Simulation summary

At the DFT-HSE06 level, LiLuTe₂ [P3m1] (temperature: 300) shows a lattice thermal conductivity along c at 300 K by the Boltzmann equation in HSE06 of 2.81 W/(m K).

At the DFT-PBEsol level, In2Ga3Al3As8 [P3m1] shows a formation energy of -0.3 eV/atom.